[r2SCAN+rVV10] Cr2Se2ICl (Pmm2): average electron effective mass = 0.60 m0
[r2SCAN meta-GGA] orthorhombic Cs3KRe2N6 (cesium potassium rhenium nitride) (Aem2): lattice thermal conductivity along the a axis at 300 K from the Boltzmann transport equation with r2SCAN = 0.52 W m-1 K-1, r2SCAN lattice thermal conductivity κ_L in the b direction at 300 K from the phonon Boltzmann equation = 1.73 W m-1 K-1, lattice thermal conductivity along the c axis at 300 K (BTE, r2SCAN) = 0.55 W m-1 K-1, thermal-conductivity-weighted median phonon mean free path at 300 K from r2SCAN BTE calculations = 6.6 nm, isotopically pure average lattice thermal conductivity at 300 K (r2SCAN, BTE) = 0.94 W m-1 K-1, τ_4ph⁻¹/τ_tot⁻¹ for heat-carrying modes (r2SCAN-BTE, T = 300 K) = 18.9 %
[DFT (PBEsol)] orthorhombic VNbSiGe (Pmm2): isotropic Poisson ratio (VRH) = 0.349, v_L (polycrystal) = 6.042 km/s, polycrystalline shear wave velocity = 2.907 km/s, elastic-constant Debye temperature T_D = 395.8 K
[r2SCAN+U] monoclinic SrCa2CoF8 (strontium calcium cobalt fluoride) (P2/m): hull distance = 53 meV per atom, theoretical density = 3.94 g/cm^3
[r2SCAN meta-GGA] monoclinic intermetallic Pt3Zn (C2/m): CIELAB lightness = 84, CIE a* = 1, CIELAB b* = 4, C*_ab = 4
[r2SCAN meta-GGA] hexagonal Zr5Ge3 (zirconium germanide) (P6_3/mcm), V_Ge (q = 0) center, Ge-rich chemical potentials: E_f = 4.24 eV
[r2SCAN+rVV10] CH3KO4S (P21/c): root-mean-square displacement of K along one axis at 0 K = 0.063 Å, root-mean-square displacement of H along one axis at 0 K = 0.164 Å, root-mean-square displacement of C along one axis at 0 K = 0.083 Å, root-mean-square displacement of O along one axis at 0 K = 0.072 Å, root-mean-square displacement of S along one axis at 0 K = 0.050 Å
[HSE06 hybrid DFT] orthorhombic Mn(OH)Cl (Pnma), (100) surface plane, OHCl-terminated, with Mn beneath, from the bulk band edges: E_vac − E_VBM = 6.91 eV
[HSE06 hybrid DFT] tetragonal intermetallic Ru2CoPt4Ag (P4/mmm): calculated bandgap = 0.00 eV
[DFT (PBEsol)] orthorhombic intermetallic Hf2Ga2Al (Fdd2), (100) surface plane, thickness t = 9.3 Å: work function φ = 4.07 eV
[r2SCAN meta-GGA] SrPd2GeSi (I4mm): calculated bandgap = 0.00 eV
[BEEF-vdW] orthorhombic intermetallic TiV2Mn (Immm) (remark: doubtful: it includes the strain energy of another functional's geometry): ΔE_f = -0.15 eV atom⁻¹
[r2SCAN meta-GGA] orthorhombic intermetallic Ho3Ag4Sn4 (Immm), (001) surface plane, HoSn2-terminated, with Ho beneath and, on the other side, Ho-terminated, with 2 Ag beneath: average surface formation energy = 1.17 J m-2, mean surface stress (f_xx + f_yy)/2 (tension positive) = 1.6 N/m
[r2SCAN+rVV10] rhombohedral CuPt3O8 (copper platinum oxide) (R-3m), at T = 600 K (remark: metallic, and in good metals electrons carry most of the heat; the lattice part leaves out scattering by electrons, so may be too high): intragrain lattice thermal conductivity along a for a grain size of 100 nm = 17 W m-1 K-1, κ_L ∥ b (within one 100 nm grain) = 17 W m-1 K-1, c-axis κ_ph within one 100 nm crystallite = 1.3 W m-1 K-1
[r2SCAN meta-GGA] tetragonal intermetallic Ca4MgSn3 (I4/mcm): rigidity modulus = 19 GPa, tensile modulus = 50 GPa
[HSE06 + SOC] hexagonal WSeS (P-6m2): undoped electrical conductivity over relaxation time along the a axis at 600 K = 0.00087 ×10¹⁸ per Ω m s, undoped electrical conductivity over relaxation time along the a axis at 900 K = 0.033 ×10¹⁸ per Ω m s
[r2SCAN meta-GGA] hexagonal Sc2NbAlB8 (scandium niobium aluminum boride) (P6/mmm): absorptive part of the interband relative permittivity at 0.5 eV = 22, absorptive part of the interband relative permittivity at 0.75 eV = 20, absorptive part of the interband relative permittivity at 1 eV = 22, absorptive part of the interband relative permittivity at 1.25 eV = 23, absorptive part of the interband relative permittivity at 1.5 eV = 21, absorptive part of the interband relative permittivity at 2 eV = 27
[r2SCAN meta-GGA] monoclinic FeRh3Sb8 (iron rhodium antimonide) (P2/m): ΔE_f = -0.34 eV atom⁻¹
[optB88-vdW] trigonal intermetallic Sr6Pt2Au (P-31m), +2.4% equibiaxial strain in (0001), other strain components zero: strain energy per atom = 9.471 meV per atom, average in-plane stress (tensile positive) = 1.536 GPa
[r2SCAN+U] monoclinic Zn2Ni9O13 (zinc nickel oxide) (C2/m): charge-current spin polarization P_j = 50 %
[r2SCAN meta-GGA] rhombohedral intermetallic Sc2CoZn16 (R3m): Sc 3d orbital occupancy per atom = 2.3, Sc 3d-band center vs. E_F (occupied states) = -1.52 eV, Co 3d orbital occupancy per atom = 7.9, Co 3d-band center vs. E_F (occupied states) = -2.17 eV, Zn 3d orbital occupancy per atom = 10, Zn 3d-band center vs. E_F (occupied states) = -7.79 eV
[r2SCAN meta-GGA] trigonal Zn2MnO3 (zinc manganese oxide) (P-3m1): calculated bandgap = 0.18 eV
[r2SCAN meta-GGA] Ti4Ni3Rh2 (C2/m): rhodium site moment = -0.04 Bohr magnetons
[RPA+ on HSE06's orbitals] wurtzite GaN, diffusion of interstitial As, charge state -1 (remark: In r2SCAN a form with the displaced host atom further from the guest, or the host further rearranged, lies up to 0.3 eV below the lowest compact form; In earlier runs, with structures that HSE06 relaxed itself, its barrier was 1.95 eV, so r2SCAN's may not suit this or the later methods; this method missed its lab check): E_mig (within the (0 0 1) plane) = 1.61 eV